{"formula": "Sc2AlN3", "sg": "P-3m1", "xc": "PBE", "volume of the unit cell (6 atoms) [Å³]": 63.08}
{"formula": "rhombohedral NaCeS2", "sg": "R-3m", "xc": "PBE", "volume of the unit cell (hexagonal axes) [Å³]": 300.4, "number of formula units Z": 3, "volume per atom [Å³]": 25.03}
{"formula": "WFeP2", "sg": "P63/mmc", "xc": "r2SCAN", "volume of the unit cell (Z = 2) [Å³]": 107.4, "volume per atom [Å³]": 13.43}
{"formula": "trigonal AlBiO4", "sg": "P3_121", "xc": "MACE-MPA-0 (machine-learned potential)", "volume of the unit cell (18 atoms) [Å³]": 291.1, "volume per atom [Å³]": 16.17}
{"formula": "tetragonal TaW2Mo", "sg": "P4mm", "xc": "PBEsol", "volume of the unit cell (Z = 1) [Å³]": 63.98}
{"formula": "rhombohedral Li3SbS3Te", "sg": "R3m", "xc": "LDA", "volume of the unit cell (hexagonal axes, Z = 3) [Å³]": 659.8}
{"formula": "EuAuSb", "sg": "P63/mmc", "xc": "r²SCAN+rVV10", "volume of the unit cell (Z = 2) [Å³]": 157.4}
{"formula": "trigonal ZrO2", "sg": "P3_121", "xc": "rigid-ion Morse (force field)", "volume of the unit cell [Å³]": 250.4, "number of atoms in the cell": 9}
{"formula": "trigonal In2AlP3", "sg": "P-3m1", "xc": "r2SCAN", "volume of the unit cell [Å³]": 115.0, "number of formula units Z": 1}
{"formula": "tetragonal FePdNi6", "sg": "P4/mmm", "xc": "r2SCAN", "volume of the unit cell [Å³]": 90.43, "number of atoms in the cell": 8, "volume per atom [Å³]": 11.30}
{"formula": "orthorhombic Pt3Ni4", "sg": "Immm", "xc": "MEAM (force field)", "volume of the unit cell [Å³]": 177.8, "number of atoms in the cell": 14}
{"formula": "orthorhombic MoMnSb2", "sg": "Pnnm", "xc": "r²SCAN+rVV10", "volume of the unit cell [Å³]": 313.8, "number of atoms in the cell": 16, "volume per atom [Å³]": 19.61}
{"formula": "CsAg", "sg": "I41md", "xc": "r2SCAN", "volume of the unit cell (Z = 4) [Å³]": 420.8, "volume per atom [Å³]": 52.60}
{"formula": "GaAl3N4", "sg": "R3m", "xc": "PBEsol", "volume of the unit cell (hexagonal axes, 24 atoms) [Å³]": 256.9, "volume per atom [Å³]": 10.70}
{"formula": "monoclinic SrSnSb2O8", "sg": "C2/m", "xc": "r2SCAN", "volume of the unit cell [Å³]": 364.3, "number of atoms in the cell": 24}
{"formula": "HfZrGe2", "sg": "Pmmn", "xc": "PBE", "volume of the unit cell [Å³]": 153.4, "number of formula units Z": 2, "volume per atom [Å³]": 19.18}
{"formula": "orthorhombic Ti5Ru6Zn", "sg": "Immm", "xc": "r2SCAN", "volume of the unit cell (Z = 2) [Å³]": 340.8, "volume per atom [Å³]": 14.20}
{"formula": "orthorhombic La3Ag2Au2Sn4", "sg": "Imm2", "xc": "PBEsol", "volume of the unit cell [Å³]": 534.3, "number of atoms in the cell": 22}
{"formula": "triclinic C6H5ClN2", "sg": "P-1", "xc": "rVV10", "volume of the unit cell (Z = 2) [Å³]": 316.9, "volume per atom [Å³]": 11.32}
{"formula": "rhombohedral Al4PAs3", "sg": "R3m", "xc": "PET-OMat-S (machine-learned potential)", "volume of the unit cell (hexagonal axes) [Å³]": 548.3, "number of formula units Z": 3}
{"formula": "ThCr2Si2-type BaRh2As2", "sg": "I4/mmm", "xc": "SevenNet-l3i5 (machine-learned potential)", "volume of the unit cell (10 atoms) [Å³]": 219.9}
{"formula": "orthorhombic KNaCa2Gd4Al2Ti2O16", "sg": "Cmm2", "xc": "r2SCAN", "volume of the unit cell [Å³]": 1382, "number of atoms in the cell": 112, "volume per atom [Å³]": 12.34}
{"formula": "tetragonal Li2TbMg4", "sg": "I4/mmm", "xc": "r2SCAN", "volume of the unit cell (14 atoms) [Å³]": 325.1}
{"formula": "monoclinic Li5Cd4Al2VS12", "sg": "Pm", "xc": "r2SCAN", "volume of the unit cell [Å³]": 525.1, "number of atoms in the cell": 24}